Calculated properties

W2Pt2C (No. 194) by r2SCAN meta-GGA -> cell volume (10 atoms) 135.2 Å³
C8H12Cl4N4O2V2 (No. 2) by r²SCAN+rVV10 -> unit cell volume 404.6 Å³, number of atoms in the cell 32
PbY6Ge2S14 (No. 143) by r2SCAN meta-GGA -> unit cell volume (23 atoms) 502.6 Å³
C22H28I2N4O2PtS2 (No. 2) by r²SCAN+rVV10 -> cell volume (Z = 1) 663.7 Å³, volume per atom 10.88 Å³
TaW3Mo3 (No. 8) by EAM (force field) -> volume of the unit cell 225.1 Å³, number of formula units Z 2, volume per atom 16.08 Å³
Na4CaSb2 (R-3m) by PET-OMAD-S (machine-learned potential) -> unit cell volume (hexagonal axes) 587.5 Å³, number of formula units Z 3, volume per atom 27.98 Å³
V2MnIr3 (P4/mmm) by HISS (remark: doubtful) -> conventional cell volume (6 atoms) 84.29 Å³
BaSn2 (No. 194) by r2SCAN meta-GGA -> cell volume (Z = 4) 432.7 Å³, volume per atom 36.06 Å³
W10O29 (No. 10) by r²SCAN+rVV10 -> unit cell volume 1071 Å³, number of atoms in the cell 78
Ag4Cu3 (No. 12) by MACE-MPA-0 (machine-learned potential) -> unit cell volume (14 atoms) 217.4 Å³
Sc3In3Sn2GeAl3 (P-1) by DFT (PBEsol) -> unit cell volume (12 atoms) 242.3 Å³
Au3CuIn2 (No. 156) by DFT (PBEsol) -> conventional cell volume (6 atoms) 108.7 Å³
Sr2Mg3O5 (Immm) by HISS -> cell volume (20 atoms) 254.5 Å³
V8Si3O16 (No. 115) by r²SCAN+U -> volume of the unit cell 279.2 Å³, number of atoms in the cell 27
CaNiBi (No. 62) by DFT (PBE) -> cell volume V (Z = 4) 270.0 Å³
PdFe6 (No. 12) by EAM (force field) -> unit cell volume 168.2 Å³, number of atoms in the cell 14